orthorhombic VNiGe in Pnma, no. 62, (001) surface, 7.0 Å thick by HSE06 hybrid DFT (remark: doubtful: it includes the strain energy of another functional's geometry) => surface energy 2.2 J/m2
hexagonal Zr₉C in P6₃/mmc, no. 194 by r2SCAN meta-GGA => density 6.37 g/cm³, energy above competing phases 24 meV/atom, cohesive energy 6.08 eV/atom, states at Fermi level 0.63 per eV per atom
LiGe2N3 in Cmc21, (010) surface, ending in LiGe2N2 over N by r2SCAN meta-GGA => filled surface states above valence top 0.16 eV, empty surface states below conduction bottom 0.55 eV, tensile surface stress averaged over directions -0.7 N/m
orthorhombic BaSeS₃ in Pnma, no. 62 by r2SCAN+rVV10 and r2SCAN => electron Frohlich coupling 1.65, electron polaron binding 38 meV, electron polaron mass 0.91 m_e, mean longitudinal polar phonon 22 meV